## ScCa2BiO6 [P4/mmm]
DFT (PBEsol) results
volume of the unit cell (Z = 1): 136.6 Å³

## Pb2TeSe [R-3m]
r²SCAN+rVV10 results
volume of the unit cell (hexagonal axes): 377.4 Å³
number of formula units Z: 3
volume per atom: 31.45 Å³